First-principles data

Crystal	Space group	Theory	Result
ZrIBr	Pnma, #62	r²SCAN+rVV10	unit-cell volume (12 atoms) 352.3 Å³
CaInLaGa	F-43m, #216	PBEsol+D3	volume of the unit cell 417.2 Å³; number of atoms in the cell 16
B1 SrTe	-	r2SCAN	unit cell volume (8 atoms) 301.6 Å³
Ta$_2$Nb$_2$Cr$_3$	P3m1, #156	HSE06	volume of the unit cell 106.5 Å³; number of formula units Z 1
BeZn$_2$Se$_2$Te	P3m1, #156	r2SCAN	unit cell volume (6 atoms) 136.1 Å³
GaAl$_5$As$_6$	Pm, #6	SevenNet-l3i5 (machine-learned potential)	cell volume V (12 atoms) 283.9 Å³
Sr$_2$PdHgO$_4$	P4/mmm, #123	LDA	unit cell volume 133.7 Å³; number of atoms in the cell 8; volume per atom 16.71 Å³
BaSb$_2$	Cmmm, #65	PBEsol	conventional cell volume (6 atoms) 214.2 Å³
ScPd2Al3	P6/mmm	r2SCAN	conventional cell volume 99.54 Å³; number of atoms in the cell 6; volume per atom 16.59 Å³
RhAl$_7$	P4/mmm, #123	BEEF-vdW	volume of the conventional unit cell (8 atoms) 123.8 Å³
monoclinic As$_2$Se$_3$	-	r²SCAN+rVV10	cell volume V 523.0 Å³; number of formula units Z 4
Pb$_7$HgI$_{16}$	C2/m, #12	rev-vdW-DF2	conventional cell volume 2004 Å³; number of formula units Z 2